Simulation summary

Q: What does r²SCAN give for Pd5InAs in P4/mmm?
A: The unit cell volume (Z = 1) is 113.2 Å³.

Q: What does r²SCAN give for Zr4B3C in Pm-3m?
A: The unit cell volume (Z = 1) is 114.6 Å³.

Q: What does rSCAN give for niobium zirconium oxide (NbZr2O6) in P-3m1?
A: The unit-cell volume is 96.35 Å³ and the number of atoms in the cell is 9.

Q: What does PET-MAD-S 1.6 (machine-learned potential) give for Zn3Cd3C2Se2 in Cmm2?
A: The conventional cell volume is 372.0 Å³ and the number of formula units Z is 2.

Q: What does r2SCAN+rVV10 give for NbRb5S4Cl2 in Amm2?
A: The unit cell volume is 835.2 Å³, the number of formula units Z is 2 and the volume per atom is 34.80 Å³.

Q: What does r²SCAN give for barium scandium hafnium oxide (Ba3Sc2HfO9) in P-3m1?
A: The conventional cell volume is 219.3 Å³ and the number of formula units Z is 1.

Q: What does r²SCAN give for La2TiRh3P4 in P-4m2?
A: The unit-cell volume (Z = 1) is 175.1 Å³.

Q: What does HSE give for hafnium tin oxide (HfSn3O8) in I-42m?
A: The unit cell volume (24 atoms) is 270.5 Å³.

Q: What does r²SCAN give for the La-Ni-Rh-Ir compound La6NiRhIr2 in R3?
A: The unit cell volume (hexagonal axes, Z = 3) is 883.5 Å³.

Task: estimate the PET-MAD-S 1.6 (machine-learned potential) result for GaAl3As4 in R3m.
Answer: cell volume V (hexagonal axes) 549.4 Å³, number of formula units Z 3 and volume per atom 22.89 Å³

Task: estimate the GGA-PBEsol result for InMgSiN3 in Cc.
Answer: conventional cell volume 289.7 Å³ and number of formula units Z 4

Task: estimate the HSE result for lithium strontium copper phosphide (LiSr17Cu18P18) in P3m1.
Answer: cell volume V 1120 Å³ and number of atoms in the cell 54

Q: What does MACE-MPA-0 (machine-learned potential) give for uranium ruthenium boride (URuB4) in Cmmm?
A: The conventional cell volume is 241.5 Å³ and the number of formula units Z is 4.

Q: What does r2SCAN+D3(BJ) give for TiPt3S6Se2 in P3m1?
A: The volume of the conventional unit cell (Z = 1) is 236.4 Å³.

Q: What does GGA-PBEsol give for Ge5Pb3C6 in Cm?
A: The unit cell volume is 464.6 Å³, the number of atoms in the cell is 28 and the volume per atom is 16.59 Å³.

Q: What does r²SCAN give for Sr3BaTe2Se2 in R3m?
A: The unit cell volume (hexagonal axes, 24 atoms) is 854.9 Å³ and the volume per atom is 35.62 Å³.

Q: What does MS-B86bl give for the Cr-Rh compound CrRh5 in P4/mmm?
A: The conventional cell volume is 79.73 Å³, the number of formula units Z is 1 and the volume per atom is 13.29 Å³.

Q: What does PBE+U give for Na3GdAu2In6 in P63/mmc?
A: The volume of the conventional unit cell (24 atoms) is 628.3 Å³ and the volume per atom is 26.18 Å³.

Q: What does r2SCAN+rVV10 give for Ga2RuO7 in C2/m?
A: The cell volume (Z = 2) is 213.6 Å³.

Q: What does r2SCAN+rVV10 give for scandium tungsten phosphide (ScWP2) in P1?
A: The unit cell volume is 1270 Å³, the number of formula units Z is 19 and the volume per atom is 16.71 Å³.

Task: estimate the LDA result for the Zr-In compound Zr2In in I4/mmm.
Answer: volume of the conventional unit cell (6 atoms) 127.7 Å³ and volume per atom 21.29 Å³

Q: What does GGA-PBEsol give for B2 RuAl in Pm-3m?
A: The unit cell volume is 26.45 Å³ and the number of formula units Z is 1.

Task: estimate the HSE result for InGa6P7 in I-4m2.
Answer: volume of the conventional unit cell (28 atoms) 588.9 Å³ and volume per atom 21.03 Å³

Q: What does r²SCAN give for the In-Mo compound InMo in Pm-3m?
A: The conventional cell volume (Z = 1) is 35.62 Å³.